Calculated properties

Formula	Theory	Remark	Electron injection barrier [eV]	Hole injection barrier [eV]
Ti2N contact to Si(111)	r2SCAN with HSE06 band edges	this method failed its lab check	0.41	0.71